formula & symmetry & case & method & remark & formation energy per atom [eV per atom] \\
\hline
orthorhombic NiTeO3 & #62 & - & HSEsol & - & -1.2 \\
rhombohedral SrPd4CuSb2 & #166 & - & r2SCAN & - & -0.5 \\
monoclinic CrAlSe3 & #11 & 2D sheet, 1 monolayer & HSE06 & doubtful: it includes the strain energy of another functional's geometry & -0.9 \\
BaHfAg4 & Pmma & - & r2SCAN & - & -0.2 \\
Ba3CuSb2O9 & C2/m & - & r2SCAN & - & -2.2 \\
ZrIrCuAl & P-43m & - & SCAN & doubtful: it includes the strain energy of another functional's geometry & -0.7 \\
tetragonal NiRhSn & #129 & - & r2SCAN & - & -0.2 \\
rhombohedral InBiTe2 & #166 & - & AM05 & doubtful: it includes the strain energy of another functional's geometry & -0.2 \\